First-principles data

[r²SCAN] Y3Fe2Hg (P4/mmm) (remark: not the ground state; doubtful: it relaxed to a cell whose proportions differ from the given one's by over 8%): elastic stiffness coefficient c13 = 43.48 GPa, elastic stiffness coefficient c33 = 111.1 GPa, elastic stiffness coefficient c44 = 30.88 GPa, largest on-site spin moment = 2.805 μB, ν_H = 0.296, polycrystalline P-wave velocity = 3.870 km/s
[vdW-DF-cx] Ba4PBiO (I4mm): elastic stiffness coefficient c13 = 23.78 GPa, elastic stiffness coefficient c33 = 67.36 GPa, elastic stiffness coefficient c44 = 15.51 GPa, ν_H = 0.297, polycrystalline P-wave velocity = 3.391 km/s, isotropic aggregate V_S = 1.823 km/s
[AM05] RbAlSi (P-6m2): elastic stiffness coefficient c13 = 4.30 GPa, elastic stiffness coefficient c33 = 48.23 GPa, elastic stiffness coefficient c44 = 12.67 GPa, ν_H = 0.221, polycrystalline P-wave velocity = 4.994 km/s, isotropic aggregate V_S = 2.988 km/s
[PBEsol] PuAu5 (P6/mmm): elastic stiffness coefficient c13 = 99.98 GPa, elastic stiffness coefficient c33 = 211.5 GPa, elastic stiffness coefficient c44 = 24.99 GPa, largest on-site spin moment = 5.237 μB, ν_H = 0.372, polycrystalline P-wave velocity = 3.274 km/s
[PBEsol] TaPd (P4/mmm): elastic stiffness coefficient c13 = 163.6 GPa, elastic stiffness coefficient c33 = 370.0 GPa, elastic stiffness coefficient c44 = 129.1 GPa, ν_H = 0.332, polycrystalline P-wave velocity = 4.779 km/s, isotropic aggregate V_S = 2.396 km/s
[HSE06] Cs2TeCl4Br2 (I4/mmm): elastic stiffness coefficient c13 = 5.73 GPa, elastic stiffness coefficient c33 = 12.83 GPa, elastic stiffness coefficient c44 = 5.13 GPa, ν_H = 0.266, polycrystalline P-wave velocity = 2.032 km/s, isotropic aggregate V_S = 1.147 km/s
[PBEsol] Ba4MgTe5 (R-3m): elastic stiffness coefficient c13 = 27.00 GPa, elastic stiffness coefficient c33 = 51.71 GPa, elastic stiffness coefficient c44 = 25.21 GPa, ν_H = 0.300, polycrystalline P-wave velocity = 3.256 km/s, isotropic aggregate V_S = 1.742 km/s
[optPBE-vdW] MgScNi (I4mm): elastic stiffness coefficient c13 = 50.41 GPa, elastic stiffness coefficient c33 = 69.32 GPa, elastic stiffness coefficient c44 = 42.08 GPa, Drude ħω_p (rms average over x, y and z) = 4.491 eV, ω_p (basal plane) = 4.374 eV, ħω_p,c = 4.716 eV